Calculated properties

TmPt₂Sn (P6₃/mmc, hexagonal) by r²SCAN -> maximum phonon energy 24 meV